Computed values

[r2SCAN] BaCaSb (space group P4/nmm, #129): unit cell volume = 223.6 Å³, number of atoms in the cell = 6
[EAM (force field)] Ti2WAl5 (space group P4/mmm): unit-cell volume = 136.0 Å³, number of atoms in the cell = 8
[PBEsol] Sc₃RuPt₂ (space group P4/mmm, #123): volume of the unit cell (Z = 1) = 100.4 Å³
[MACE-MPA-0 (machine-learned potential)] Sr₂TiBiSe₆ (space group R3̄, #148): unit cell volume (hexagonal axes) = 858.6 Å³, number of formula units Z = 3
[r²SCAN+U] NdMnWO₆ (space group P2₁, #4): unit cell volume = 229.7 Å³, number of formula units Z = 2, volume per atom = 12.76 Å³
[PBEsol] BaAu2Si (space group R3m): unit cell volume (hexagonal axes) = 292.5 Å³, number of atoms in the cell = 12, volume per atom = 24.38 Å³
[PET-MAD-S 1.6 (machine-learned potential)] LaTi₂Ga₄ (space group I4/mmm, #139): conventional cell volume = 260.5 Å³, number of atoms in the cell = 14
[EAM (force field)] tetrataenite (NiFe): unit cell volume (2 atoms) = 20.63 Å³, volume per atom = 10.32 Å³
[SevenNet-0 (machine-learned potential)] TaWO₄ (space group I4₁md, #109) (remark: doubtful: it relaxed to a cell whose proportions differ from the given one's by over 8%): volume of the conventional unit cell (Z = 4) = 303.2 Å³
[r2SCAN] L12 TaAl₃: unit-cell volume (4 atoms) = 62.64 Å³
[PBEsol] NbRh₂Hg (space group Fmmm, #69): cell volume = 250.0 Å³, number of atoms in the cell = 16
[PBEsol] NaCuZnSnSe4 (space group I-4): cell volume V = 403.7 Å³, number of atoms in the cell = 16, volume per atom = 25.23 Å³
[r2SCAN] Sc₂InN₃ (space group P3̄m1, #164): conventional cell volume = 71.24 Å³, number of formula units Z = 1
[PBE] Lu₁₂MnFe₂Pb₂ (space group I4/mmm, #139): conventional cell volume = 853.7 Å³, number of atoms in the cell = 34
[r2SCAN] KNb₃O₆ (space group P6̄2m, #189): conventional cell volume = 155.3 Å³, number of formula units Z = 1
[PBE] Y₂Ge₂O₇ (space group C2/m, #12): conventional cell volume (22 atoms) = 319.3 Å³